Simulation summary

Within r2SCAN, AgCrY2C (P4/mmm, no. 123) is found to have a D(E_F) of 0.36 per eV per atom.
YZrRuIr (P4mm) was studied in r2SCAN, where its average QTAIM charge of Y equals 1.62 e, its average QTAIM charge of Zr equals 1.68 e, its average QTAIM charge of Ru equals -1.52 e and its average QTAIM charge of Ir equals -1.77 e.